Computed values

r2SCAN+rVV10 with HSE06 band edges gives Ca(OH)2 on GaS (remark: this method failed a lab check: barrier for holes) a valence band discontinuity ΔEv (positive if higher in GaS) of -0.693 eV.
r2SCAN+rVV10 with HSE06 band edges gives the phosphorene/molybdenum sulfide selenide vdW heterojunction (remark: this method failed a lab check: barrier for holes) a valence band discontinuity ΔEv (positive if higher in MoSeS) of -0.879 eV.
r2SCAN+rVV10 with HSE06 band edges predicts that HgI2 on ZrNCl (remark: this method failed a lab check: barrier for holes) has a valence band discontinuity ΔEv (positive if higher in ZrNCl) of -0.935 eV.
r2SCAN+rVV10 with HSE06 band edges predicts that WSi2N4 on Mo0.5W0.5Te2 (remark: this method failed a lab check: barrier for holes) has a valence band discontinuity ΔEv (positive if higher in Mo0.5W0.5Te2) of 0.844 eV.
r2SCAN+rVV10 with HSE06 band edges gives HfNCl on In2Se3-tet (remark: this method failed a lab check: barrier for holes) a valence band discontinuity ΔEv (positive if higher in In2Se3-tet) of 1.99 eV.
r2SCAN+rVV10 with HSE06 band edges predicts that GeI2 on BiITe (remark: this method failed a lab check: barrier for holes) has a valence band discontinuity ΔEv (positive if higher in BiITe) of 0.498 eV.
r2SCAN+rVV10 with HSE06 band edges gives the tin monoxide/platinum diselenide vdW heterojunction (remark: this method failed a lab check: barrier for holes) a valence band discontinuity ΔEv (positive if higher in PtSe2) of 0.448 eV.
r2SCAN+rVV10 with HSE06 band edges predicts that the mercuric iodide/palladium diselenide vdW heterojunction (remark: this method failed a lab check: barrier for holes) has a valence band discontinuity ΔEv (positive if higher in PdSe2) of 0.499 eV.